First-principles data

We ran BSE on r²SCAN on ZrW$_4$O$_{12}$ (#14) (element: O) and found that its BSE core-exciton binding energy of the first O K-edge peak is -0.7 eV and its O K-edge linear dichroism is 1.71 Mb.